## Pd₂SnSb (No. 51)
r²SCAN results
Pd 4d PDOS per atom integrated over occupied states: 9.3
mean energy of the filled palladium 4d states measured from the Fermi level: -3.59 eV
Sn 5s PDOS per atom integrated over occupied states: 1.5
mean energy of the filled tin 5s states measured from the Fermi level: -7.48 eV
Sn 5p PDOS per atom integrated over occupied states: 2.5
mean energy of the filled tin 5p states measured from the Fermi level: -3.24 eV

## FeRu2Ir9 (P4/mmm)
r²SCAN results
remark: metallic, and in good metals electrons carry most of the heat
K/μ: 1.57
v_l: 5.69 km/s
shear-wave speed c_s: 3.34 km/s
mean acoustic wave velocity: 3.70 km/s
Debye temp.: 458 K
minimum phonon thermal conductivity: 1.2 W m⁻¹ K⁻¹